Q: What does MACE-MPA-0 (machine-learned potential) give for GaAl4As2Sb3 in Cm?
A: The conventional cell volume (20 atoms) is 540.6 Å³ and the volume per atom is 27.03 Å³.

Task: estimate the GFN1-xTB (tight binding) result for Al5P3As2 in R3m.
Answer: conventional cell volume (hexagonal axes) 644.7 Å³ and number of formula units Z 3

Q: What does Stillinger-Weber (force field) give for Zn₄Se₂TeS in I4̄2m?
A: The conventional cell volume (16 atoms) is 376.4 Å³ and the volume per atom is 23.52 Å³.

Q: What does PET-OMat-S (machine-learned potential) give for kesterite-type CZTS?
A: The conventional cell volume is 325.5 Å³ and the number of atoms in the cell is 16.

Task: estimate the HSE06 result for HfTi₃CN₂ in P1.
Answer: conventional cell volume 161.5 Å³ and number of atoms in the cell 14

Q: What does PET-OMAD-S (machine-learned potential) give for ZrV2N in P4/nmm?
A: The conventional cell volume (Z = 2) is 101.8 Å³.

Task: estimate the PBEsol result for Au₂PbCO in Amm2.
Answer: conventional cell volume (20 atoms) 337.1 Å³

Task: estimate the MACE-MPA-0 (machine-learned potential) result for Hf5SiN8 in R-3m.
Answer: conventional cell volume (hexagonal axes) 520.0 Å³, number of formula units Z 3 and volume per atom 12.38 Å³

Task: estimate the r2SCAN+rVV10 result for La₄Bi₂SbTe in P2/m.
Answer: conventional cell volume (Z = 1) 282.3 Å³

Task: estimate the rMS-RPBEl result for L12 Pt3Sn in Pm-3m.
Answer: conventional cell volume 64.24 Å³ and number of formula units Z 1

Q: What does r2SCAN give for Hf₂CoIr in P4/mmm?
A: The conventional cell volume is 66.80 Å³ and the number of atoms in the cell is 4.

Q: What does r2SCAN give for CaLuPd2 in P4/mmm?
A: The conventional cell volume (4 atoms) is 83.68 Å³ and the volume per atom is 20.92 Å³.